DFT results

Within r²SCAN, Cr1 Hf1 V1 (space group Imma) is found to have an ε″ (interband, 0.5 eV) of 69, an ε″ (interband, 0.75 eV) of 37, an ε″ (interband, 1 eV) of 33, an ε″ (interband, 1.25 eV) of 39, an ε″ (interband, 1.5 eV) of 39 and an ε″ (interband, 2 eV) of 31.